Simulation summary

1. BaO2 (I41/amd): MACE-MPA-0 (machine-learned potential) unit cell volume (12 atoms) 363.9 Å³